Q: What does PET-OMat-S (machine-learned potential) give for FeCoNi in No. 44?
A: The conventional cell volume is 66.54 Å³ and the number of formula units Z is 2.

Q: What does PET-OMAD-S (machine-learned potential) give for InCl (indium(I) chloride) in No. 11?
A: The unit-cell volume (4 atoms) is 110.7 Å³.

Q: What does SevenNet-l3i5 (machine-learned potential) give for ZrNH in F-43m?
A: The unit cell volume (Z = 4) is 129.4 Å³ and the volume per atom is 10.78 Å³.

Q: What does DFT-LDA give for YHf2TaO8 in No. 119?
A: The unit cell volume is 314.5 Å³ and the number of atoms in the cell is 24.

Q: What does MACE-MPA-0 (machine-learned potential) give for Ga2Al3P2As3 in No. 160?
A: The cell volume (hexagonal axes) is 670.9 Å³ and the number of formula units Z is 3.

Task: estimate the r2SCAN meta-GGA result for YPt3Ga4 in No. 123.
Answer: cell volume (Z = 1) 145.4 Å³

Q: What does DFT-LDA give for Ag2ZnPbTe4 in No. 121?
A: The volume of the conventional unit cell (Z = 2) is 500.2 Å³ and the volume per atom is 31.27 Å³.

Q: What does r²SCAN+rVV10 give for LiBaAs in P-6m2?
A: The volume of the unit cell is 80.37 Å³ and the number of atoms in the cell is 3.

Task: estimate the GGA-PBEsol result for GaIn5N3Sb3 in Pmm2.
Answer: cell volume 255.2 Å³ and number of formula units Z 1

Task: estimate the r²SCAN+D3(BJ) result for ZrTe2O6 in P-3m1.
Answer: conventional cell volume (Z = 1) 151.9 Å³ and volume per atom 16.88 Å³

Task: estimate the GGA-PBEsol result for Cd5SSe2Te2 in R3m.
Answer: volume of the conventional unit cell (hexagonal axes) 891.4 Å³, number of formula units Z 3 and volume per atom 29.71 Å³

Task: estimate the GGA-PBEsol result for PbMgSeTe in R3m.
Answer: unit cell volume (hexagonal axes, 12 atoms) 323.0 Å³

Task: estimate the BEEF-vdW result for ZrRhAu2 in No. 123.
Answer: unit cell volume 71.51 Å³ and number of formula units Z 1

Task: estimate the SevenNet-l3i5 (machine-learned potential) result for Ir2Pt2Ni in C2/m.
Answer: cell volume V (Z = 4) 288.3 Å³

Task: estimate the r2SCAN meta-GGA result for ordered Ga0.25Al0.75P0.75As0.25 in No. 6.
Answer: volume of the unit cell 168.0 Å³ and number of atoms in the cell 8

Task: estimate the GFN1-xTB (tight binding) result for PbGe9 in No. 44.
Answer: cell volume V 514.6 Å³ and number of atoms in the cell 20

Task: estimate the r2SCAN meta-GGA result for Li2Ta2TeO9 in R3c.
Answer: conventional cell volume (hexagonal axes, 84 atoms) 871.9 Å³

Q: What does MACE-MPA-0 (machine-learned potential) give for Ce4IrSeS2 in P2/m?
A: The unit-cell volume is 197.1 Å³ and the number of atoms in the cell is 8.

Q: What does r²SCAN+U give for GdV(PO4)2 in No. 5?
A: The unit-cell volume is 286.3 Å³, the number of atoms in the cell is 24 and the volume per atom is 11.93 Å³.

Q: What does GGA-PBE give for TeMoO6 in Pmm2?
A: The conventional cell volume (8 atoms) is 112.6 Å³ and the volume per atom is 14.07 Å³.

Q: What does PET-MAD-S 1.6 (machine-learned potential) give for H2HfWO6 in No. 148?
A: The unit-cell volume (hexagonal axes, Z = 3) is 270.5 Å³.

Task: estimate the GGA-PBEsol result for BeGePAs in No. 9.
Answer: unit cell volume (Z = 4) 293.8 Å³ and volume per atom 18.36 Å³

Q: What does optB88-vdW give for ZnSnN2 in P-6m2?
A: The unit-cell volume (4 atoms) is 62.57 Å³.

Q: What does DFT-LDA give for Y6InBN8 in No. 12?
A: The volume of the conventional unit cell is 456.4 Å³, the number of formula units Z is 2 and the volume per atom is 14.26 Å³.